According to r²SCAN-L, VCoSi (R-3m) has a cell volume V (hexagonal axes) of 241.7 Å³ and a number of formula units Z of 6.

At the HISS level, La2ZnAl3 (R-3m) shows a cell volume V (hexagonal axes, 18 atoms) of 399.6 Å³.